Computed values

With PBEsol+DMFT, we obtain for the (10-10) surface of La3CoGa3Ge2 [P-62m] (6.2 Å film) an electronic specific heat coefficient C_el/T of 20.052 mJ/(mol K²).
Calculations on MoPt2 [Immm] (-1% biaxial strain in the (010) plane) with PBEsol+DMFT yield an electronic specific heat coefficient C_el/T of 4.614 mJ/(mol K²).
Calculations on CaMg2Au4Al [R-3m] with r2SCAN yield an energy above the convex hull of 79 meV/atom, an atomisation energy per atom of 3.45 eV per atom, a DOS at the Fermi level of 0.34 per eV per atom, a γ_band of 6.32 mJ/(mol K²), a crystallographic density D_x of 9.77 g/cm3 and a formation enthalpy with spin-orbit coupling of -0.611 eV per atom.
Calculations on La2ScAs2 [P4/mbm, #127] with r2SCAN+rVV10 yield an energy above the convex hull of 81 meV/atom, an atomisation energy per atom of 5.14 eV per atom, a DOS at the Fermi level of 0.81 per eV per atom, a γ_band of 9.50 mJ/(mol K²) and a crystallographic density D_x of 6.09 g/cm3.
With r2SCAN, we obtain for CuSn with Al on 5 of 10 Sn sites (remark: it fails the test of stability) a relative formation volume ΔV_f/V_elements of 1.06 %, a formation energy of -0.0332 eV/atom and a reaction energy for formation from competing phases of 0.1399 eV/atom.
Calculations on La2Co4Sb3As [Amm2] with PBEsol+DMFT yield an electronic specific heat coefficient C_el/T of 82.65 mJ/(mol K²).
Calculations on SrTa2O6 (strontium metatantalate) [Pnma, #62] with r2SCAN yield a heat capacity C_v at 50 K of 28.8 J/(mol K), a heat capacity C_v at 100 K of 74.7 J/(mol K), a heat capacity C_v at 200 K of 138.6 J/(mol K), a heat capacity C_v at 298 K of 171.9 J/(mol K), a heat capacity C_v at 600 K of 207.9 J/(mol K) and a heat capacity C_v at 1000 K of 217.8 J/(mol K).
In experiments on Sb2Te3 (R-3m), the cohesive energy is 2.53 eV per atom (heats of formation) and the density is 6.488 g/cm³. In experiments on Sb2Te3 (rhombohedral, R-3m), the formation enthalpy is -56.5 kJ/mol (298 K). Calculations on Sb2Te3 (antimony telluride) [Fdd2, #43] with r2SCAN+rVV10 yield an energy above the convex hull of 92 meV/atom, an atomisation energy per atom of 2.66 eV per atom, a DOS at the Fermi level of 0.04 per eV per atom, a γ_band of 0.50 mJ/(mol K²), a crystallographic density D_x of 6.22 g/cm3 and a formation enthalpy with spin-orbit coupling of -0.028 eV per atom.
Calculations on Lu2IrNi3 [R-3m, #166] with PBEsol+DMFT yield an electronic specific heat coefficient C_el/T of 17.700 mJ/(mol K²).
Calculations on Y3RuAl3Si2 [P-62m, #189] with PBEsol+DMFT yield an electronic specific heat coefficient C_el/T of 8.388 mJ/(mol K²).
Calculations on ScCrO4 [Fddd, #70] with r2SCAN+U yield a heat capacity C_v at 50 K of 13.8 J/(mol K), a heat capacity C_v at 100 K of 48.0 J/(mol K), a heat capacity C_v at 200 K of 90.6 J/(mol K), a heat capacity C_v at 298 K of 111.6 J/(mol K), a heat capacity C_v at 600 K of 136.8 J/(mol K) and a heat capacity C_v at 1000 K of 144.6 J/(mol K).
With r2SCAN, we obtain for Zr3Fe [C2/m, #12] a vibrational entropy at 50 K of 15.2 J/(mol K), a vibrational entropy at 100 K of 52.4 J/(mol K), a vibrational entropy at 200 K of 110.0 J/(mol K), a vibrational entropy at 298 K of 147.6 J/(mol K), a vibrational entropy at 600 K of 216.0 J/(mol K) and a vibrational entropy at 1000 K of 266.4 J/(mol K).
Calculations on Mg2SSe [R-3m] with PBEsol yield a lowest zone-center optical phonon frequency (negative if imaginary) of 136.2 cm^-1, a coefficient of linear expansion at room temperature averaged over the three principal axes of 15.85 10⁻⁶/K, an in-plane (⊥ c) coefficient of linear thermal expansion at room temperature of 16.13 10⁻⁶/K, a c-axis coefficient of thermal expansion (CTE) at room temperature of 15.29 10⁻⁶/K, a Grüneisen γ(300 K) of 1.669 and a heat capacity at room temperature under constant pressure of 94.48 J/(mol K).
With PBEsol+DMFT, we obtain for MnFeCu4Ga6 [I4/mmm] an electronic specific heat coefficient C_el/T of 28.60 mJ/(mol K²).
Calculations on NaSr4B3N6 [Im-3m] with r2SCAN yield a heat capacity C_v at 50 K of 53 J/(mol K), a heat capacity C_v at 100 K of 139 J/(mol K), a heat capacity C_v at 200 K of 223 J/(mol K), a heat capacity C_v at 298 K of 259 J/(mol K), a heat capacity C_v at 600 K of 308 J/(mol K) and a heat capacity C_v at 1000 K of 330 J/(mol K).
With r2SCAN, we obtain for Sc3Ni8Zn [R3m, #160] an energy above the convex hull of 0.0 meV/atom, an atomisation energy per atom of 4.67 eV per atom, a DOS at the Fermi level of 0.64 per eV per atom, a γ_band of 18.2 mJ/(mol K²) and a crystallographic density D_x of 7.16 g/cm3.
Calculations on Cu4Zn4Al [I4/mmm, #139] with r2SCAN yield an energy above the convex hull of 80 meV/atom, an atomisation energy per atom of 2.86 eV per atom, a DOS at the Fermi level of 0.23 per eV per atom, a γ_band of 4.86 mJ/(mol K²) and a crystallographic density D_x of 7.84 g/cm3.
With r2SCAN, we obtain for MnU2O2Se3 [I4/mmm, #139] an energy above the convex hull of 45 meV/atom, an atomisation energy per atom of 5.65 eV per atom, a DOS at the Fermi level of 0.43 per eV per atom, a γ_band of 8.00 mJ/(mol K²), a crystallographic density D_x of 8.62 g/cm3 and a formation enthalpy with spin-orbit coupling of -2.219 eV per atom.
With PBEsol+DMFT, we obtain for WPtNi [P4/nmm, #129] an electronic specific heat coefficient C_el/T of 12.864 mJ/(mol K²).
With r2SCAN, we obtain for YCuSi2 [Cmcm] an energy above the convex hull of 38 meV/atom, an atomisation energy per atom of 4.96 eV per atom, a DOS at the Fermi level of 0.20 per eV per atom, a γ_band of 1.88 mJ/(mol K²) and a crystallographic density D_x of 5.15 g/cm3.
With PBEsol, we obtain for VAl5 [P6322] a lowest zone-center optical phonon frequency (negative if imaginary) of 149.5 cm^-1, a coefficient of linear expansion at room temperature averaged over the three principal axes of 12.43 10⁻⁶/K, a Grüneisen γ(300 K) of 1.653, a heat capacity at room temperature under constant pressure of 137.04 J/(mol K) and an entropy (298.15 K) of 141.30 J/(mol K).
Calculations on ThMn7Pt24 [Pm-3m, #221] with r2SCAN, harmonic, at constant volume yield a C_V(298 K) from r2SCAN harmonic phonons of 768 J/(mol K).
With PBEsol+DMFT, we obtain for γ′-TiNi3 an electronic specific heat coefficient C_el/T of 3.528 mJ/(mol K²).
Calculations on Pd5PtSn4 [Immm, #71] with r2SCAN yield an energy above the convex hull of 93 meV/atom, an atomisation energy per atom of 4.37 eV per atom, a DOS at the Fermi level of 0.27 per eV per atom, a γ_band of 6.4 mJ/(mol K²), a crystallographic density D_x of 10.81 g/cm3 and a formation enthalpy with spin-orbit coupling of -0.435 eV per atom.
Calculations on HfPd3Zn2 [P-3m1, #164] with r2SCAN yield an energy above the convex hull of 31 meV/atom, an atomisation energy per atom of 4.24 eV per atom, a DOS at the Fermi level of 0.46 per eV per atom, a γ_band of 6.42 mJ/(mol K²), a crystallographic density D_x of 11.33 g/cm3 and a formation enthalpy with spin-orbit coupling of -0.634 eV per atom.
Calculations on Rh3ReAs4 [Pm, #6] with PBEsol+DMFT yield an electronic specific heat coefficient C_el/T of 9.656 mJ/(mol K²).
With r2SCAN+rVV10, we obtain for Rb3PaPu2S6 [C2/m, #12] an energy above the convex hull of 0.0 meV/atom, an atomisation energy per atom of 4.83 eV per atom, a DOS at the Fermi level of 0.65 per eV per atom, a γ_band of 18.4 mJ/(mol K²), a crystallographic density D_x of 5.70 g/cm3 and a formation enthalpy with spin-orbit coupling of -1.876 eV per atom.
Calculations on CaS2 (calcium disulfide) [I4/mcm, #140] with PET-OMAD-S (machine-learned potential) yield an entropy (298.15 K) of 83.40 J/(mol K).
Calculations on MgCu2Ge [Cmcm, #63] with r2SCAN yield an energy above the convex hull of 109 meV/atom, an atomisation energy per atom of 3.39 eV per atom, a DOS at the Fermi level of 0.33 per eV per atom, a γ_band of 3.16 mJ/(mol K²) and a crystallographic density D_x of 6.19 g/cm3.
Calculations on ZrTi2Zn3 [P4/mmm, #123] with r2SCAN yield an energy above the convex hull of 26 meV/atom, an atomisation energy per atom of 3.50 eV per atom, a DOS at the Fermi level of 0.22 per eV per atom, a γ_band of 3.12 mJ/(mol K²) and a crystallographic density D_x of 6.52 g/cm3.
Calculations on Y2AlVO6 [P21/c] with r2SCAN+U yield a vibrational entropy at 50 K of 6 J/(mol K), a vibrational entropy at 100 K of 31 J/(mol K), a vibrational entropy at 200 K of 101 J/(mol K), a vibrational entropy at 298 K of 167 J/(mol K), a vibrational entropy at 600 K of 315 J/(mol K) and a vibrational entropy at 1000 K of 437 J/(mol K).
Calculations on Ag16BiGa8Al7Te32 [I-4] with r2SCAN+rVV10, harmonic, at constant volume yield a C_V(298 K) from r2SCAN harmonic phonons of 1530 J/(mol K).